{"formula": "platinum(111) (Fm-3m)/tantalum nitride (11-20) (P-6m2), coincidence cell 3", "xc": "r²SCAN+rVV10", "separation work [J/m2]": 4.36, "shortest film–substrate distance [Å]": 2.06, "ΔΦ (Pt relative to TaN) [eV]": 1.15}
{"formula": "distrontium germanide (001) (Pnma)/lithium iodide (100) (Fm-3m)", "xc": "r²SCAN+rVV10", "separation work [J/m2]": 0.564, "shortest film–substrate distance [Å]": 2.49, "interfacial dipole [eV]": -0.236}
{"formula": "I4/mmm XeF2(101) on R3m BaTiO3(11-20)", "xc": "r²SCAN+rVV10", "separation work [J/m2]": 1.11, "shortest film–substrate distance [Å]": 1.92, "interfacial dipole [eV]": 1.06}
{"formula": "P42/mnm RuO2(100) on Pm-3n V3Si(100)", "xc": "r²SCAN+rVV10", "separation work [J/m2]": 6.59, "shortest film–substrate distance [Å]": 1.70, "ΔΦ (RuO2 relative to V3Si) [eV]": 2.02}
{"formula": "platinum(100) (Fm-3m)/barium oxide (100) (Fm-3m), coincidence cell 2", "xc": "r²SCAN+rVV10", "remark": "this method failed a lab check: work of separation", "separation work [J/m2]": 1.46}
{"formula": "manganese dioxide (110) (P4_2/mnm)/cadmium selenide (110) (F-43m)", "xc": "r²SCAN+rVV10", "separation work [J/m2]": 1.14, "shortest film–substrate distance [Å]": 2.20, "interfacial dipole [eV]": 1.30}
{"formula": "rhodium(111) bonded to calcium fluoride (111)", "xc": "r²SCAN+rVV10", "remark": "this method failed a lab check: a work of adhesion's change between two substrates", "ideal work of separation (W_sep) [J/m2]": 0.570, "min(W_sep, 2γ_metal) [J/m2]": 0.568, "angle of contact [°]": 142}
{"formula": "Pm-3m SmRh(110) on P42/mnm Bi2MgO6(110)", "xc": "r²SCAN+rVV10", "remark": "this method failed a lab check: work of separation", "separation work [J/m2]": 5.93}
{"formula": "iron diselenide (010) (Pnnm)/zinc carbonate (10-14) (R-3c)", "xc": "r²SCAN+rVV10", "separation work [J/m2]": 0.96, "shortest film–substrate distance [Å]": 2.06, "interfacial dipole [eV]": 0.01}
{"formula": "tantalum diboride (10-11) (P6/mmm)/cobalt monoboride (001) (Pnma), coincidence cell 2", "xc": "r²SCAN+rVV10", "separation work [J/m2]": 3.61, "shortest film–substrate distance [Å]": 1.74, "ΔΦ (TaB2 relative to CoB) [eV]": -0.423}
{"formula": "aluminum nitride (10-10) (P6_3mc)/RbErS2(10-11) (R-3m)", "xc": "r²SCAN+rVV10", "separation work [J/m2]": 0.73, "shortest film–substrate distance [Å]": 2.29, "interfacial dipole [eV]": 1.25}
{"formula": "KHoS2(0001) (R-3m)/boron nitride (0001) (P6_3/mmc)", "xc": "r²SCAN+rVV10", "separation work [J/m2]": 0.193, "shortest film–substrate distance [Å]": 3.31, "interfacial dipole [eV]": -0.0495}
{"formula": "HoMg(110) (Pm-3m)/tantalum dioxide (110) (P4_2/mnm)", "xc": "r²SCAN+rVV10", "separation work [J/m2]": 2.27, "shortest film–substrate distance [Å]": 2.04, "ΔΦ (HoMg relative to TaO2) [eV]": 0.30}
{"formula": "PdCoO2(01-15) (R-3m)/tantalum carbide (100) (Fm-3m)", "xc": "r²SCAN+rVV10", "separation work [J/m2]": 2.19, "shortest film–substrate distance [Å]": 2.03, "ΔΦ (PdCoO2 relative to TaC) [eV]": 0.591}
{"formula": "P4/mmm NbIr(110) on I4/mmm La2BiO2(103)", "xc": "r²SCAN+rVV10", "separation work [J/m2]": 2.34, "shortest film–substrate distance [Å]": 2.00, "ΔΦ (NbIr relative to La2BiO2) [eV]": 0.85}
{"formula": "TiW(100) (Fd-3m) [bcc (100)]/magnesium tetraboride (101) (Pnma)", "xc": "r²SCAN+rVV10", "remark": "this method failed a lab check: work of separation", "separation work [J/m2]": 3.32}
{"formula": "magnesium oxide (100) (Fm-3m)/Rb2PtS2(011) (Immm)", "xc": "r²SCAN+rVV10", "separation work [J/m2]": 0.38, "shortest film–substrate distance [Å]": 2.94, "interfacial dipole [eV]": 0.84}
{"formula": "P63/mmc Ti(10-11) on P21/c La2SiO5(010), fit 2", "xc": "r²SCAN+rVV10", "remark": "this method failed a lab check: work of separation", "separation work [J/m2]": 1.61}
{"formula": "calcium tungstate (112) (I4_1/a)/barium hexafluoronickelate(IV) (10-10) (R-3m)", "xc": "r²SCAN+rVV10", "separation work [J/m2]": 0.587, "shortest film–substrate distance [Å]": 2.30, "interfacial dipole [eV]": 0.163}
{"formula": "AuSn(10-10) (P6_3/mmc)/titanium aluminide (001) (P4/mmm)", "xc": "r²SCAN+rVV10", "separation work [J/m2]": 3.31, "shortest film–substrate distance [Å]": 2.73, "ΔΦ (AuSn relative to TiAl) [eV]": -0.31}
{"formula": "tungsten(111) (Im-3m)/Pt2B(0001) (P6_3/mmc)", "xc": "r²SCAN+rVV10", "separation work [J/m2]": 4.35, "shortest film–substrate distance [Å]": 2.55, "ΔΦ (W relative to Pt2B) [eV]": -1.17}
{"formula": "terbium phosphate (100) (I4_1/amd)/silver gallium telluride (101) (I-42d)", "xc": "r²SCAN+rVV10", "separation work [J/m2]": 0.40, "shortest film–substrate distance [Å]": 1.98, "interfacial dipole [eV]": -0.14}
{"formula": "R-3m GeSb2Te4(0001) on F-43m BN(110)", "xc": "r²SCAN+rVV10", "separation work [J/m2]": 0.357, "shortest film–substrate distance [Å]": 3.36, "interfacial dipole [eV]": -0.172}
{"formula": "indium(110) (I4/mmm)/tellurium dioxide (101) (P4_12_12)", "xc": "r²SCAN+rVV10", "remark": "this method failed a lab check: work of separation", "separation work [J/m2]": 0.539}
{"formula": "thorium(100) (Fm-3m)/Ca3VN3(100) (Cmcm)", "xc": "r²SCAN+rVV10", "remark": "this method failed a lab check: work of separation", "separation work [J/m2]": 1.41}
{"formula": "F-43m YPtSb(110) on Pnma GdScO3(001)", "xc": "r²SCAN+rVV10", "separation work [J/m2]": 1.29, "shortest film–substrate distance [Å]": 2.16, "interfacial dipole [eV]": 0.663}
{"formula": "yttrium disilicide (001) (I4_1/amd)/strontium zirconate (100) (Pm-3m)", "xc": "r²SCAN+rVV10", "remark": "this method failed a lab check: work of separation", "separation work [J/m2]": 1.29}
{"formula": "R-3 ZnPtF6(01-12) on R-3c LaAlO3(10-14)", "xc": "r²SCAN+rVV10", "separation work [J/m2]": 1.41, "shortest film–substrate distance [Å]": 1.89, "interfacial dipole [eV]": 1.59}
{"formula": "Fd-3m ZrMo2(100) on P-62m TaN(10-11)", "xc": "r²SCAN+rVV10", "separation work [J/m2]": 4.10, "shortest film–substrate distance [Å]": 2.04, "ΔΦ (ZrMo2 relative to TaN) [eV]": -0.53}
{"formula": "calcium titanate (010) (Pnma)/SrZnF4(001) (I4_1/a)", "xc": "r²SCAN+rVV10", "separation work [J/m2]": 1.55, "shortest film–substrate distance [Å]": 1.96, "interfacial dipole [eV]": -1.29}
{"formula": "nickel(111) bonded to aluminum nitride (10−10)", "xc": "r²SCAN+rVV10", "remark": "this method failed its lab check", "ideal work of separation (W_sep) [J/m2]": 2.53, "min(W_sep, 2γ_metal) [J/m2]": 2.53, "angle of contact [°]": 89}
{"formula": "nickel(001) bonded to baddeleyite-structured hafnium oxide (001)", "xc": "r²SCAN+rVV10", "remark": "this method failed a lab check: a work of adhesion's change between two substrates", "ideal work of separation (W_sep) [J/m2]": 1.91, "min(W_sep, 2γ_metal) [J/m2]": 1.91, "angle of contact [°]": 110}